DFT results

When NiPt3AgFe5 (Pmm2, No. 25) is calculated with PBEsol, the unit cell volume is 131.0 Å³ and the number of atoms in the cell is 10.